Holes in ferroelectric CsH₂PO₄ was studied in r²SCAN + spin-orbit coupling (remark: The holes are so heavy that they may hop rather than move in bands, which the calculation assumes), where its Seebeck coefficient at 600 K (doping 1e+18 per cm³) equals 798 μV/K, its Seebeck coefficient at 600 K (doping 1e+19 per cm³) equals 600 μV/K, its Seebeck coefficient at 600 K (doping 1e+20 per cm³) equals 401 μV/K and its Seebeck coefficient at 600 K (doping 1e+21 per cm³) equals 200 μV/K.
RbGa3 in I-4m2 was studied in r²SCAN + spin-orbit coupling, where its valence spin splitting equals 25 meV, its conduction spin splitting equals 11 meV and its conduction spin splitting coefficient α equals 0.16 eV Å.
Within r²SCAN + spin-orbit coupling, holes in Ba₃Zr₂S₇ in I4/mmm (remark: The undoped crystal's own electrons and holes change the coefficient by 10 μV/K or more up to 10¹⁸ per cm³ at 600 K and up to 10¹⁹ at 900 K, and the second set's often at heavier doping and lower temperature too. Those values, of which some even have their sign reversed, hang on the gap, and on giving electrons and holes the same relaxation time. r2SCAN usually makes a gap too narrow. HSE06 gives these bands a gap of 1.24 eV) is found to have a Seebeck coefficient at 300 K (doping 1e+18 per cm³) of 564 μV/K, a Seebeck coefficient at 300 K (doping 1e+19 per cm³) of 368 μV/K, a Seebeck coefficient at 300 K (doping 1e+20 per cm³) of 186 μV/K and a Seebeck coefficient at 300 K (doping 1e+21 per cm³) of 96 μV/K.
K₂B₄O₅(OH)₄·H₂O in P1̄ was studied in DFT-r2SCAN, where its energy above hull equals 0.0 meV/atom, its cohesive energy equals 5.09 eV/atom and its density equals 2.14 g/cm³.
Mg2Al2S3Te2 in P-3m1 (-1.6% biaxial strain in the (0001) plane) was studied in rVV10, where its lowest optical phonon at the zone centre (negative if imaginary) equals 31.26 cm⁻¹.
Within DFT-HSE06, CaRuIrAs₂ in I4̄m2 is found to have a lowest optical phonon at the zone centre (negative if imaginary) of 116.0 cm⁻¹.
YMg₄Ni in Pmma was studied in DFT-r2SCAN, where its mean Bader charge (Y) equals 1.29 e, its mean Bader charge (Mg) equals 0.81 e and its mean Bader charge (Ni) equals -4.30 e.
Within r²SCAN+rVV10, Zr(HPO₃)₂ in P3̄ is found to have a rms displacement along one axis at 298 K (Zr) of 0.099 Å, a rms displacement along one axis at 298 K (H) of 0.179 Å, a rms displacement along one axis at 298 K (P) of 0.094 Å and a rms displacement along one axis at 298 K (O) of 0.143 Å.
SrBi₂O₆ in P3̄1m was studied in DFT-HSE06, where its calculated least direct gap equals 2.91 eV.
NaVO₂ in P2/c was studied in SevenNet-0 (machine-learned potential), where its volume equals 11 Å³/atom.
Within DFT-r2SCAN, Nb₂Ga₅Ge in P4̄m2 is found to have a density of 7.96 g/cm³, an energy above competing phases of 95 meV/atom, a cohesive energy of 4.10 eV/atom and a states at Fermi level of 0.50 per eV per atom.
B2 PdIn was studied in DFT-r2SCAN, where its net moment equals 0.0 μB/atom.
half-Heusler NdPdBi was studied in r²SCAN+rVV10, where its bulk over shear modulus equals 2.06, its longitudinal sound speed equals 3.79 km/s, its transverse sound speed equals 2.06 km/s, its mean sound speed equals 2.30 km/s, its Debye temperature equals 231 K and its minimum lattice thermal conductivity equals 0.50 W/(m K).
Sc₃Mg₂Tc in Cmmm was studied in revTPSS, where its net moment equals 0.0 μB/atom.
Si at the Sb position (SiSb) (site 5 of 6) in InGaSb₂ in Pm (1 in 12) was studied in DFT (LDA), where its calculated gap between filled and empty levels equals 0.000 eV.
Within r²SCAN+rVV10, Na₃CeAc₂S₆ in C2/m is found to have a magnetisation of 0.037 T.
Rb₂LiNiF₆ in I4/mmm was studied in DFT-HSE06, where its sizes of the largest moments within atomic spheres (Ni) equals 0.86 μB.
N on O's site in rhombohedral YOF in R-3m was studied in DD-RSH-CAM, where its transition level above valence band (0/-1) equals 3.93 eV and its transition level below conduction band (0/-1) equals 4.61 eV.
Within DFT-r2SCAN, LaMg2Ge in P4/mmm is found to have a states at the Fermi level per eV per atom of its element (La 5d) of 0.81, a states at the Fermi level per eV per atom of its element (La 4f) of 0.090, a states at the Fermi level per eV per atom of its element (Ge 4s) of 0.021 and a states at the Fermi level per eV per atom of its element (Ge 4p) of 0.23.
TeO₂ (101) [P4₁2₁2] on a CaCO₃ (0001) [R3̄c] substrate was studied in r²SCAN+rVV10 with HSE06 band edges, where its valence offset (film less substrate) equals -0.19 eV and its conduction offset (film less substrate) equals -3.19 eV.
CsMgZnF₆ in Imma was studied in DFT-r2SCAN, where its nearest neighbours (Zn–F) equals 1.91 Å, its nearest neighbours (Mg–F) equals 1.94 Å and its nearest neighbours (Cs–F) equals 3.07 Å.
Ta₂PtPd in Cmmm (+1% biaxial strain in the (001) plane) was studied in DFT-r2SCAN, where its lowest optical phonon at the zone centre (negative if imaginary) equals 59.00 cm⁻¹.
LaIrAl in Pbcm was studied in DFT-r2SCAN, where its calculated band gap with spin-orbit coupling equals 0.00 eV.
LaRuSn₂ in Cmcm was studied in DFT-r2SCAN, where its states at Fermi level with spin-orbit coupling equals 0.51 per eV per atom.
Ba₃Sr₃B₂P₂O₆ in P6̄m2 was studied in DFT-r2SCAN, where its volume equals 21 Å³/atom.
Fe₃Ir₄Cu in P4/mmm was studied in r²SCAN+SOC (remark: not the ground state), where its density of states within about 0.4 eV of the Fermi level equals 1.020 states/eV per atom, its largest spin moment on one atom equals 3.138 μB and its largest orbital moment on one atom, in size equals 0.110 μB.
Within DFT-r2SCAN, SrAg2F6 in Cmcm is found to have a hole mass (along c) of 8.0 m_e, a hole mass (along b) of 23 m_e and a hole mass (along a) of 27 m_e.
YPd₃S₄ in Pm3̄n was studied in DFT-r2SCAN, where its interband ε2 (0.5 eV) equals 23, its interband ε2 (0.75 eV) equals 7.9, its interband ε2 (1 eV) equals 2.4, its interband ε2 (1.25 eV) equals 4.7, its interband ε2 (1.5 eV) equals 6.0 and its interband ε2 (2 eV) equals 15.
Within r²SCAN+rVV10, Al₄BAs₅ in R3m is found to have a volume of 21 Å³/atom.
Within r²SCAN+rVV10, NaBiTeS in P2₁/m is found to have a volume of 27 Å³/atom.
Within r²SCAN with HSE06 band edges, a N self-interstitial (Nᵢ) in L-Mg₂NF is found to have an emission width at 300 K (hole capture at charge 0) of 0.74 eV.
the PbZr₀.₅Ge₀.₅O₃/PbHf₀.₂₅Ti₀.₇₅O₃ heterojunction grown on SrTiO₃(001) was studied in a dielectric-dependent hybrid + spin-orbit coupling (remark: this method failed a lab check: barrier for electrons), where its electron barrier from the first layer into the second equals -0.512 eV.